First-principles data

Crystal	Functional	Spin moment per Nb atom [μB]	Spin moment per Mn atom [μB]
C14 NbMn₂	r²SCAN+D4	0.00	2.94